Calculated properties

LDA predicts that a 2D slab of Ge₄SSeTe₂ (space group P2₁/m, monoclinic) (layer number N = 1) has a cleavage energy of 0.52 J/m2. PBE gives BaAl₂TiSe₆ (space group P1, triclinic) a formation energy of -1.15 eV/atom.